According to DFT-PBEsol, HfZrO4 (hafnium zirconate) in Pc has a cell volume V of 132.7 Å³ and a number of atoms in the cell of 12. According to mBEEF, tetragonal Ta2Sn in I4/mmm has a volume of the unit cell (Z = 2) of 110.5 Å³. According to DFT-r2SCAN, B2 TiFe has a unit cell volume (Z = 1) of 25.36 Å³. At the r2SCAN+rVV10 level, rhombohedral BaNiF6 (barium hexafluoronickelate(IV)) in R-3 shows a cell volume V (hexagonal axes, Z = 3) of 308.2 Å³.